Task: estimate the r²SCAN result for Li4SiGeS6 in P1.
Answer: conventional cell volume 237.5 Å³ and number of formula units Z 1

Q: What does PBEsol give for zinc telluride in Pmmn?
A: The unit cell volume (Z = 6) is 363.1 Å³ and the volume per atom is 30.26 Å³.

Task: estimate the PBEsol result for Hf2VN3 in Immm.
Answer: unit-cell volume (12 atoms) 127.4 Å³

Q: What does rVV10 give for TiZrS3Se in Cm?
A: The unit cell volume is 265.4 Å³ and the number of formula units Z is 2.